formula & space group & theory & result \\
\hline
MgCu$_4$O$_5$ & R3m & MACE-MPA-0 (machine-learned potential) & unit cell volume (hexagonal axes, 30 atoms) 352.9 Å³; volume per atom 11.76 Å³ \\
MgCdSn$_2$O$_6$ & R3 & SevenNet-0 (machine-learned potential) & unit cell volume (hexagonal axes) 378.0 Å³; number of formula units Z 3; volume per atom 12.60 Å³ \\
9R Cu & - & r²SCAN & unit cell volume (hexagonal axes, 9 atoms) 103.0 Å³ \\
Ca$_4$La$_2$AlInO$_2$ & I4/mmm & r²SCAN & unit cell volume 478.8 Å³; number of formula units Z 2 \\
FeCoAl$_3$ & P4mm & r²SCAN & unit cell volume 120.8 Å³; number of atoms in the cell 10 \\
SiC & P3m1 & HSE & unit cell volume 249.1 Å³; number of atoms in the cell 24 \\
Ba$_3$La$_3$YO$_9$ & R3 & GGA-PBEsol & unit cell volume (hexagonal axes) 895.3 Å³; number of atoms in the cell 48 \\
BiSb$_3$Te$_6$ & R3m & PET-OMat-S+D3(BJ) (machine-learned potential) & unit cell volume (hexagonal axes, Z = 3) 972.6 Å³ \\
Tl3BS3 & P21/m & r2SCAN+rVV10 & unit cell volume 345.7 Å³; number of atoms in the cell 14 \\
ordered Sr$_{0.5}$Ca$_{0.5}$CuO$_2$ & I4/mmm & GGA-PBEsol & unit cell volume (16 atoms) 197.2 Å³; volume per atom 12.33 Å³ \\
NaLaHf$_2$Te$_6$ & Amm2 & GGA-PBE & unit cell volume (20 atoms) 724.5 Å³ \\
Ni & Fm-3m & GGA-PBEsol & unit cell volume (4 atoms) 41.55 Å³ \\